We ran Meep, on r2SCAN+U with the gap of HSE06 on monoclinic wolframite-type copper tungstate and found that its wire-grid extinction ratio at 365 nm is 1.5 dB and its wire-grid transmittance at 365 nm is 94 %.
When Mn₃FeGe₂ (Amm2, orthorhombic) (gap: HSE06, wavelength: 365, period: 100, width: 30, height: 150) is calculated with Meep, on r2SCAN, the wire-grid extinction ratio at 365 nm is 29.3 dB and the wire-grid transmittance at 365 nm is 65 %.
We ran Meep, on r2SCAN+rVV10 on HgIn₄Te₃ (P2/c, monoclinic) and found that its wire-grid extinction ratio at 365 nm is 28.2 dB and its wire-grid transmittance at 365 nm is 69 %.
We ran Meep, on r2SCAN+rVV10 on CaPdSn (Pnma) and found that its wire-grid extinction ratio at 365 nm is 19.1 dB and its wire-grid transmittance at 365 nm is 63 %.
When Ti₅Ga₂C₃ (R-3m, rhombohedral) is calculated with Meep, on r2SCAN, the wire-grid extinction ratio at 365 nm is 30.0 dB and the wire-grid transmittance at 365 nm is 65 %.
We ran Meep, on r2SCAN on Ti5Co6In (Cmmm) and found that its wire-grid extinction ratio at 365 nm is 40.8 dB and its wire-grid transmittance at 365 nm is 65 %.
When Cu2MgO4 (Pbcm) is calculated with Meep, on r2SCAN with the gap of HSE06, the wire-grid extinction ratio at 365 nm is 36.5 dB and the wire-grid transmittance at 365 nm is 63 %.